According to DFT-r2SCAN, Co7Al3 [C2/m] has a volume of the conventional unit cell of 228.4 Å³ and a number of formula units Z of 2. At the DFT-PBEsol level, CoNiCu [P3m1] shows a volume of the conventional unit cell of 32.01 Å³ and a number of formula units Z of 1. According to DFT-r2SCAN, BiCuS [P1] has a volume of the conventional unit cell of 143.4 Å³, a number of atoms in the cell of 6 and a volume per atom of 23.90 Å³. At the DFT-r2SCAN level, gallium(III) oxide [C2/m] shows a volume of the conventional unit cell (40 atoms) of 521.2 Å³ and a volume per atom of 13.03 Å³. According to r2SCAN+D3(BJ)-ATM+SOC, CsBr2 [C2/m] has a volume of the conventional unit cell of 549.6 Å³ and a number of atoms in the cell of 12. According to SCAN, double perovskite lanthanum magnesium titanate has a volume of the conventional unit cell of 242.4 Å³ and a number of formula units Z of 2. According to DFT-r2SCAN, CaAu4In2Al [R-3m] has a volume of the conventional unit cell (hexagonal axes) of 499.4 Å³ and a number of formula units Z of 3. According to SevenNet-0 (machine-learned potential), MnFePd [P3m1] has a volume of the conventional unit cell of 38.14 Å³ and a number of formula units Z of 1. According to MACE-MPA-0 (machine-learned potential), GdNi [Cmcm] has a volume of the conventional unit cell of 165.7 Å³ and a number of atoms in the cell of 8. According to SCAN+rVV10, Ag2GeSn [P4/mmm] has a volume of the conventional unit cell (4 atoms) of 77.22 Å³ and a volume per atom of 19.30 Å³. At the r2SCAN+D3(BJ) level, La6Sn3O2 [I4/mmm] shows a volume of the conventional unit cell of 634.5 Å³ and a number of formula units Z of 2. At the DFT-r2SCAN level, Hf2NbC3 [P-3m1] shows a volume of the conventional unit cell (Z = 1) of 72.24 Å³. At the HISS level, SnCd3S2Se2 [R3m] shows a volume of the conventional unit cell (hexagonal axes, Z = 3) of 538.5 Å³ and a volume per atom of 22.44 Å³. At the DFT-PBEsol level, Ta2Nb2Si3Ge [Pm] shows a volume of the conventional unit cell of 127.0 Å³ and a number of atoms in the cell of 8. At the DFT-PBE level, DyPt2Ga [Pnma] shows a volume of the conventional unit cell of 296.0 Å³ and a number of atoms in the cell of 16. At the DFT-PBEsol level, CsCuBr2 [P4/nmm] shows a volume of the conventional unit cell (8 atoms) of 242.6 Å³.